Simulation summary

[hybrid DFT (HSE06)] β-silicon nitride, substitutional aluminum impurity at the silicon site (remark: further charges may be stable): transition level above valence band (0/-1) = 0.65 eV, transition level below conduction band (0/-1) = 5.12 eV
[hybrid DFT (HSE06)] LaZnSbO (P4/nmm), Mg on La's site: transition level above valence band (0/-1) = 0.01 eV, transition level below conduction band (0/-1) = 0.57 eV
[DD-RSH-CAM] takedaite (calcium orthoborate), substitutional lithium impurity at the calcium site (remark: further charges may be stable): transition level above valence band (0/-1) = 2.25 eV, transition level below conduction band (0/-1) = 6.54 eV
[r2SCAN with HSE06 band edges] chalcopyrite zinc silicon arsenide, substitutional phosphorus impurity at the silicon site: transition level above valence band (+1/0) = 1.23 eV, transition level below conduction band (+1/0) = 0.54 eV, transition level above valence band (0/-1) = 1.45 eV, transition level below conduction band (0/-1) = 0.32 eV
[r2SCAN with HSE06 band edges] scandium selenite (P6_3/m), oxygen vacancy defect, site 12i at 0.17 0.75 0.58 (remark: further charges may be stable): transition level above valence band (+2/+1) = 1.61 eV, transition level below conduction band (+2/+1) = 4.10 eV, transition level above valence band (+1/0) = 2.34 eV, transition level below conduction band (+1/0) = 3.37 eV
[hybrid DFT (HSE06)] AgCdInSe3 (Cm), hydrogen interstitial: transition level above valence band (+1/0) = 0.73 eV, transition level below conduction band (+1/0) = 0.01 eV
[hybrid DFT (HSE06)] Ba2InSbSe5 (Cmc2_1), hydrogen interstitial (remark: By its imaginary polar vibration the perfect crystal would distort at 0 K, and these numbers are for the undistorted form): transition level above valence band (+1/-1) = 1.11 eV, transition level below conduction band (+1/-1) = 0.36 eV
[hybrid DFT (HSE06)] CuMg2AlSe4 (I-42m), aluminum vacancy defect: transition level above valence band (-2/-3) = 1.93 eV, transition level below conduction band (-2/-3) = 0.79 eV
[r2SCAN with HSE06 band edges] NaLaGa4S8 (Fddd), N on S's site, site 32h at 0.0 0.34 0.5: transition level above valence band (0/-1) = 1.03 eV, transition level below conduction band (0/-1) = 2.19 eV
[hybrid DFT (HSE06)] Ruddlesden-Popper Ba2SnO4 (I4/mmm), O vacancy, site 4e at 0 0 0.16 (remark: further charges may be stable): transition level above valence band (+2/+1) = 2.61 eV, transition level below conduction band (+2/+1) = 1.76 eV, transition level above valence band (+1/0) = 2.79 eV, transition level below conduction band (+1/0) = 1.58 eV
[r2SCAN with HSE06 band edges] K4Er3ScO8 (R-3m), erbium vacancy defect (remark: 4f levels left out): transition level above valence band (-2/-3) = 2.09 eV, transition level below conduction band (-2/-3) = 3.41 eV
[r2SCAN with HSE06 band edges] Sr2CrN3 (P-1), chromium vacancy defect: transition level above valence band (+2/+1) = 0.31 eV, transition level below conduction band (+2/+1) = 1.64 eV, transition level above valence band (+1/0) = 1.26 eV, transition level below conduction band (+1/0) = 0.70 eV
[r2SCAN with HSE06 band edges] Ba3In2O6 (I4/mmm), substitutional potassium impurity at the barium site, site 4e at 0 0 0.18 (remark: further charges may be stable): transition level above valence band (0/-1) = 0.41 eV, transition level below conduction band (0/-1) = 1.69 eV
[hybrid DFT (HSE06)] CdI2-type tin diselenide, substitutional aluminum impurity at the tin site: transition level above valence band (+1/-1) = 0.49 eV, transition level below conduction band (+1/-1) = 0.81 eV
[r2SCAN with HSE06 band edges] Ba3Sr4O7 (Immm), substitutional chlorine impurity at the oxygen site, site 4j at 0.5 0 0.36 (remark: further charges may be stable): transition level above valence band (+1/0) = 3.85 eV, transition level below conduction band (+1/0) = 0.00 eV
[DD-RSH-CAM] Sr2YAlTe5 (Cmc21), Te vacancy, site 4a at 0 0.5 0.42 (remark: further charges may be stable): transition level above valence band (+2/0) = 0.96 eV, transition level below conduction band (+2/0) = 1.04 eV
[PBE0] zincblende boron nitride, substitutional oxygen impurity at the nitrogen site: transition level above valence band (+1/-1) = 5.80 eV
[DD-RSH-CAM] AgMoSbO6 (P-31c), oxygen vacancy defect (remark: further charges may be stable; The perfect crystal gains by a distortion that a defect or a carrier set off in another calculation, so it is probably unstable at 0 K, and these numbers are for the undistorted form): transition level above valence band (+2/+1) = 1.15 eV, transition level above valence band (+1/0) = 1.98 eV
[hybrid DFT (HSE06)] a-In–Ga–Zn–O (14.3 at.% In, 14.3 at.% Ga, 14.3 at.% Zn and 57.1 at.% O), copper interstitial, mean over sites (remark: this method failed its lab check; a learned potential made the glass): transition level above valence band (+3/+2) = 0.29 eV, transition level below conduction band (+3/+2) = 2.40 eV, transition level above valence band (+2/+1) = 2.04 eV, transition level below conduction band (+2/+1) = 0.65 eV
[DFT (r2SCAN)] aluminum nitride, complex formed by a substitutional germanium impurity at the aluminum site and a substitutional lithium impurity at the aluminum site (remark: at or just beyond a band edge in HSE06): transition level above valence band (-1/-3) = 5.05 eV
[DD-RSH-CAM] lithium borohydride monoammoniate (Pnma), hydrogen vacancy defect, site 4c at 0.26 0.25 0.95: transition level above valence band (+1/0) = 6.57 eV, transition level below conduction band (+1/0) = 3.58 eV, transition level above valence band (0/-1) = 7.63 eV, transition level below conduction band (0/-1) = 2.52 eV
[r2SCAN with HSE06 band edges] Dy2OS2 (P2_1/c), hydrogen interstitial (remark: 4f levels left out): transition level above valence band (+1/-1) = 1.92 eV, transition level below conduction band (+1/-1) = 1.63 eV
[DD-RSH-CAM] strontium germanate (P-1), substitutional chlorine impurity at the oxygen site, site 2i at 0.42 0.1 0.84: transition level above valence band (+1/-1) = 5.61 eV, transition level below conduction band (+1/-1) = 1.83 eV
[hybrid DFT (HSE06)] AgSnO(AsO4) (C2/c), N on O's site, site 8f at 0.1 0.21 0.62: transition level above valence band (0/-1) = 1.24 eV, transition level below conduction band (0/-1) = 1.06 eV